DFT results

Na2AgSb (F-43m) / DFT (r2SCAN) / total spin moment 0.00 μB per formula unit
Nb₂Cu₃N₃S (P3m1) / r2SCAN+rVV10 / total spin moment 0.00 μB/formula unit
LaFeTeO6 (P-31c) / r2SCAN+U / net magnetic moment 0.00 μB/formula unit
Ni₂Pt₃CoFe₂ (R3m) / DFT (PBE) (remark: another spin order may be lower) / total spin moment 9.37 μB per formula unit
FeSrAsO (P4/nmm) / DFT (r2SCAN) / magnetic moment 0.33 μB per formula unit
MoPbF₆ (R3̄m) / PBEsol+SOC (remark: another spin order may be lower) / total spin moment 1.99 μB/formula unit
V₂HfS₂Se₄ (P3m1) / r2SCAN+rVV10 (remark: another spin order may be lower) / total spin moment 2.09 μB/formula unit
Sb₂TiFeO₆ (Pmm2) / DFT (PBE) (remark: not the ground state) / total spin moment 4.03 μB/formula unit